[PBE+D3] KIO3 (P1, No. 1): unit cell volume = 367.5 Å³, number of formula units Z = 4
[HSE06] Zn2Au2YSr (C2/m, No. 12): volume of the unit cell (Z = 2) = 280.9 Å³
[r²SCAN] Zn2CaBa (Amm2, No. 38): unit-cell volume (8 atoms) = 250.6 Å³
[PBEsol] Mn2Ba2As2O (P6_3/mmc, No. 194) (remark: not the ground state): conventional cell volume = 322.7 Å³, number of atoms in the cell = 14, volume per atom = 23.05 Å³
[r²SCAN] La2FeRuSi4 (Amm2): cell volume V (Z = 2) = 300.8 Å³
[PBE] VCo2Si6 (P-3m1, No. 164): conventional cell volume = 123.2 Å³, number of atoms in the cell = 9
[PET-OMAD-S (machine-learned potential)] Hg4SSeTe2 (P-42m, No. 111): volume of the conventional unit cell (8 atoms) = 245.9 Å³
[r2SCAN+U] 3R-FeAgO2: unit cell volume (hexagonal axes) = 149.8 Å³, number of formula units Z = 3
[r2SCAN+rVV10] Cs2H2Cl3F (Fmm2): cell volume (32 atoms) = 862.7 Å³
[r²SCAN] La2SSeH2 (P-3m1): unit cell volume = 113.8 Å³, number of formula units Z = 1
[PBEsol] Hg2SSe (P3m1, No. 156): volume of the unit cell (4 atoms) = 109.0 Å³
[EAM (force field)] Ti3Zr2 (R-3m, No. 166): unit cell volume (hexagonal axes) = 295.9 Å³, number of atoms in the cell = 15
[PET-OMat-S (machine-learned potential)] Co2FeMnLa4Si4 (I-42m, No. 121): cell volume V (Z = 2) = 486.8 Å³
[PBE+D4] Bi2O2Te (I4/mmm, No. 139): unit cell volume = 205.0 Å³, number of atoms in the cell = 10, volume per atom = 20.50 Å³
[r²SCAN] Ti4C3O (R-3m, No. 166): unit-cell volume (hexagonal axes) = 242.6 Å³, number of formula units Z = 3, volume per atom = 10.11 Å³
[MACE-MPA-0 (machine-learned potential)] CuRuWTi (P4mm, No. 99): cell volume = 57.37 Å³, number of atoms in the cell = 4
[BLYP+D3] alpha-CsPbI3 (Pm-3m): unit cell volume = 254.2 Å³, number of formula units Z = 1
[r²SCAN] Cu2Nd2O2SeS (P4mm, No. 99): unit cell volume = 135.5 Å³, number of atoms in the cell = 8, volume per atom = 16.94 Å³
[rVV10] Ca2Ge4As3P (Pm, No. 6): unit cell volume = 234.2 Å³, number of formula units Z = 1
[r²SCAN] Ti3CO2 (Fddd, No. 70): volume of the conventional unit cell (Z = 16) = 953.3 Å³
[WC] C40 TaSi2 (P6_222, No. 180): unit-cell volume (Z = 3) = 130.1 Å³, volume per atom = 14.45 Å³
[PBEsol] Sn3Rh2RuU3 (P-6, No. 174): unit cell volume (Z = 1) = 180.5 Å³, volume per atom = 20.06 Å³
[HSE06+D3] Sr2SBr2 (R-3m, No. 166): unit-cell volume (hexagonal axes, Z = 3) = 497.0 Å³
[PBE+D3(BJ)] InSbTe3 (R3m): unit-cell volume (hexagonal axes, Z = 3) = 461.9 Å³